First-principles data

GaMnCo2 [P4/mmm], P4/mmm ordering, 67% unlike pairs
functional: r²SCAN
density ρ: 8.705 g/cm^3
nearest-neighbor distance averaged over all atoms: 2.457 Å
unit-cell parameter a: 5.716 Å
lattice parameter c: 5.663 Å